Calculated properties

With HSE12s, we obtain for AlO<sub>6</sub>RuSr<sub>2</sub> (#225) ((001) plane strained biaxially by +1.5%) (remark: not the ground state) a highest spin moment of any atom of 1.861 μ_B, an elastic strain energy of 5.349 meV atom⁻¹ and an avg. in-plane stress (+ = tension) of 4.971 GPa.
With r2SCAN meta-GGA, we obtain for Be<sub>2</sub>Nb<sub>2</sub>Pt (#127) an electronic density of states at the Fermi level N(E<sub>F</sub>) of 0.44 per eV per atom.
With HSE06 hybrid DFT, we obtain for GdI<sub>5</sub>RuY<sub>3</sub> (#134) a calculated minimum direct energy gap of 0.62 eV.
Calculations on an O-site vacancy (V<sub>O</sub>) in a-La<sub>18.18</sub>Si<sub>18.18</sub>O<sub>63.64</sub> (averaged over sites, E<sub>F</sub> = E<sub>VBM</sub>, relative to O<sub>2</sub> molecules) with r2SCAN meta-GGA (remark: the same calculation in HSE06 failed its lab check; a learned potential made the glass) yield a formation energy in charge state +2 of -0.51 eV, a formation energy in charge state +1 of 3.27 eV, a formation energy in charge state 0 of 5.40 eV, a formation energy in charge state -1 of 9.81 eV and a formation energy in charge state -2 of 14.57 eV.
With r²SCAN+rVV10, we obtain for a (10-11)-oriented Br<sub>9</sub>Cs<sub>3</sub>Nb<sub>2</sub> surface (#194) (terminated by Br over Cs) an outward displacement of the outermost Br atoms relative to the slab centre of -0.06 Å.
Calculations on N on O's site in SrNb2O6 (P21/c) (site 4e at 0.45 0.64 0.71) with HSE06 hybrid DFT yield a trap level E<sub>t</sub> − E<sub>v</sub> (+3/+2) of 1.90 eV and a trap depth E<sub>c</sub> − E<sub>t</sub> (+3/+2) of 2.63 eV.
Calculations on Al<sub>9</sub>Ca<sub>3</sub>Mg<sub>2</sub> (#71) with r2SCAN meta-GGA yield an ω<sub>p</sub> of 4.01 eV, a Fermi velocity v<sub>F</sub> (rms) of 5.97 ×10⁵ m/s, a bulk resistivity × electron mean free path of 19.7 ×10⁻¹⁶ Ω m², an ω<sub>p</sub>,min of 3.49 eV, a largest intraband plasma frequency of 4.61 eV and a ρ<sub>0λ</sub> along the best axis of 17.2 ×10⁻¹⁶ Ω m².
Calculations on Ag<sub>5</sub>As (#38) with r2SCAN meta-GGA yield a number of electrons in occupied 4d states per Ag atom of 9.9, an occupied Ag 4d band centre relative to E<sub>F</sub> of -4.81 eV, a number of electrons in occupied 4s states per As atom of 1.9, an occupied As 4s band centre relative to E<sub>F</sub> of -10.66 eV, a number of electrons in occupied 4p states per As atom of 3.7 and an occupied As 4p band centre relative to E<sub>F</sub> of -3.58 eV.
With r2SCAN meta-GGA, we obtain for N<sub>2</sub>SZnZr<sub>4</sub> (#187) a number of electrons in occupied 3p states per S atom of 4.6 and an occupied S 3p band centre relative to E<sub>F</sub> of -5.62 eV.
With r2SCAN meta-GGA, we obtain for C<sub>16</sub>Hf<sub>15</sub>Mo (#229) an incompressibility of 252 GPa.
Calculations on Pm-3m cesium lead chloride (100) with a Pnma calcium zirconate (010) overlayer with r²SCAN+rVV10 with HSE06 band edges yield a valence band discontinuity ΔE<sub>v</sub> (positive if higher in the film) of -2.61 eV and a conduction band discontinuity ΔE<sub>c</sub> (positive if higher in the film) of 1.47 eV.
With r2SCAN meta-GGA, we obtain for a (2 1 1)-oriented CaO<sub>4</sub>Pd<sub>3</sub> surface (#223) a work function of 4.87 eV.
Calculations on CuYSn (P63mc) with DFT (PBEsol) yield a volume per atom of 20.8 Å^3/atom.
Calculations on Ga<sub>2</sub>O<sub>7</sub>Si<sub>2</sub> (#12) with r2SCAN meta-GGA yield an ion-clamped dielectric constant (r²SCAN) of 3.22.
With DFT (PBEsol), we obtain for NbS<sub>5</sub>Ta (#71) an E<sub>form</sub> of -0.64 eV per atom.
Calculations on HfMg<sub>2</sub>Rh<sub>4</sub>Zr (#123) with r2SCAN meta-GGA yield a real relative permittivity (n² − k²) at 633 nm of -3.8 and an imaginary part of the relative permittivity at 633 nm of 8.2.
With DFT (PBEsol), we obtain for KLaPbSeTe<sub>2</sub> (#63) (remark: doubtful) a mean electronic dielectric constant ε<sub>∞</sub> of 8.423 and a directionally averaged long-wavelength refractive index of 2.902.
With r²SCAN+U, we obtain for CoFeGe2O6 (C2/c) a V<sub>zz</sub> at the Ge nucleus of -10.1 ×10²¹ V/m², a (V<sub>xx</sub> − V<sub>yy</sub>)/V<sub>zz</sub> at the Ge site of 0.44, a Ge quadrupolar coupling magnitude of 47.8 MHz and a position of the highest-frequency peak in the germanium NQR spectrum of 7.83 MHz.
With r²SCAN+U, we obtain for alpha-CuNaO<sub>4</sub>P a Neel temperature of 19 K, a magnetic transition temperature (MFA) of 27 K, a Curie-Weiss temperature θ<sub>CW</sub> of -15 K, a magnon bandwidth W of 15 meV, a maximum magnon velocity v<sub>max</sub> of 5.4 km s⁻¹ and a lowest magnon velocity of 3.8 km s⁻¹.
With r2SCAN meta-GGA, we obtain for GeIrMgRh (#216) a first-neighbor distance r(Mg–Ir) of 2.63 Å, a first-neighbor distance r(Mg–Rh) of 2.63 Å and a first-neighbor distance r(Rh–Ge) of 2.63 Å.
Calculations on Ag<sub>6</sub>Ba<sub>2</sub>GaZn (#166) with r2SCAN meta-GGA yield an ω<sub>p</sub> of 3.44 eV, a Fermi velocity v<sub>F</sub> (rms) of 4.93 ×10⁵ m/s, a bulk resistivity × electron mean free path of 21.8 ×10⁻¹⁶ Ω m², an ω<sub>p</sub>,min of 3.27 eV, a largest intraband plasma frequency of 3.52 eV and a ρ<sub>0λ</sub> along the best axis of 21.0 ×10⁻¹⁶ Ω m².
With r2SCAN meta-GGA, we obtain for Al<sub>2</sub>Pd<sub>2</sub>Sc (#12) an interband contribution to ε<sub>2</sub> at 0.5 eV of 31, an interband contribution to ε<sub>2</sub> at 0.75 eV of 28, an interband contribution to ε<sub>2</sub> at 1 eV of 27, an interband contribution to ε<sub>2</sub> at 1.25 eV of 22, an interband contribution to ε<sub>2</sub> at 1.5 eV of 22 and an interband contribution to ε<sub>2</sub> at 2 eV of 18.
With r²SCAN+rVV10, we obtain for AgCrCs<sub>2</sub>S<sub>4</sub> (#70) an E<sub>form</sub> of -0.92 eV per atom.
Calculations on Ir<sub>9</sub>TiZr<sub>2</sub> (#123) with r2SCAN meta-GGA yield a ρλ product along the least favorable axis of 10.8 ×10⁻¹⁶ Ω m².